Calculated properties

Compound; Symmetry; Functional; Remark; B/G; Longitudinal sound velocity v_L [km/s]; Transverse acoustic velocity [km/s]; Debye-averaged speed of sound [km/s]; Θ_D [K]; κ_min [W/m-K]
ScPdAuAl; F-43m; DFT-r2SCAN; metallic, and in good metals electrons carry most of the heat; 5.59; 4.23; 1.61; 1.82; 212; 0.63
Sr₃Bi₂V₃O₁₄; P1̄; DFT-r2SCAN; metallic, and in good metals electrons carry most of the heat; 2.31; 4.25; 2.23; 2.49; 303; 0.81
β-UO2(SO4); P21/c; DFT-r2SCAN; -; 1.44; 3.23; 1.94; 2.15; 256; 0.64
VFe₄Al₃; P4/mmm; DFT-r2SCAN; metallic, and in good metals electrons carry most of the heat; 1.16; 6.71; 4.25; 4.67; 609; 1.6
Ba4SbAsO; Cmcm; r²SCAN+rVV10; -; 1.83; 3.64; 2.05; 2.28; 209; 0.41
FeZn2; I41/amd; DFT-r2SCAN; metallic, and in good metals electrons carry most of the heat; 2.92; 4.76; 2.31; 2.59; 329; 0.94
Y2MnNi4P3; P-4m2; DFT-r2SCAN; metallic, and in good metals electrons carry most of the heat; 2.15; 6.07; 3.25; 3.63; 445; 1.2
BaLa₄Ti₄O₁₅; P3c1; DFT-r2SCAN; -; 2.02; 6.40; 3.50; 3.90; 498; 1.4
La₂FeGeO₆; P1̄; r²SCAN+U; -; 2.74; 5.96; 2.95; 3.32; 430; 1.3
Sc₆Ru₅Zn; Immm; DFT-r2SCAN; metallic, and in good metals electrons carry most of the heat; 2.31; 5.57; 2.92; 3.27; 382; 0.98
Ba₂Ag₂Ga₃; C2/m; DFT-r2SCAN; metallic, and in good metals electrons carry most of the heat; 1.96; 3.08; 1.70; 1.89; 190; 0.41
CuFeCrO₄; P4₁22; r²SCAN+U; -; 2.42; 7.15; 3.69; 4.13; 564; 1.7
V₃Fe; Pm3̄n; DFT-r2SCAN; metallic, and in good metals electrons carry most of the heat; 2.09; 6.59; 3.57; 3.98; 511; 1.4
CoAl₁₂; Im3̄; DFT-r2SCAN; metallic, and in good metals electrons carry most of the heat; 1.85; 7.27; 4.07; 4.53; 539; 1.4
Nb₅Ge₂Sb; I4/mcm; DFT-r2SCAN; metallic, and in good metals electrons carry most of the heat; 1.91; 6.01; 3.34; 3.71; 425; 1.0
BaIn₂Te₂Se₂; Cccm; r²SCAN+rVV10; -; 1.73; 3.01; 1.72; 1.91; 175; 0.34
Sr₄TeSe₃; P2/c; r²SCAN+rVV10; -; 1.53; 4.20; 2.48; 2.75; 258; 0.51
MoTeSe; R3m; r²SCAN+rVV10; -; 1.43; 3.46; 2.08; 2.30; 241; 0.52
Cr₂AsO₆; P4₂/mnm; r²SCAN+U; metallic, and in good metals electrons carry most of the heat; 1.85; 8.86; 4.96; 5.52; 778; 2.3
AgAuF₄; Fddd; DFT-r2SCAN; -; 2.75; 2.82; 1.40; 1.57; 189; 0.51
Sr2ZrNbO6; P4/mmm; DFT-r2SCAN; metallic, and in good metals electrons carry most of the heat; 1.93; 7.34; 4.06; 4.52; 562; 1.5
ZrCoRuIn; F4̄3m; DFT-r2SCAN; -; 1.81; 5.34; 3.01; 3.35; 394; 0.99
BiMgFe₂O₆; R3; r²SCAN+U; -; 2.22; 6.28; 3.33; 3.72; 494; 1.4
CrHfSe4; P2/m; r²SCAN+rVV10; metallic, and in good metals electrons carry most of the heat; 1.98; 3.19; 1.75; 1.95; 205; 0.47